| crystal | space group | functional | number of electrons in occupied 5d states per W atom | mean energy of the filled tungsten 5d states measured from the Fermi level [eV] | number of electrons in occupied 2p states per O atom | mean energy of the filled oxygen 2p states measured from the Fermi level [eV] |
|---|---|---|---|---|---|---|
| orthorhombic BiCr₂O₈W | Cmmm | r2SCAN+U | 3.0 | -5.72 | 4.9 | -4.09 |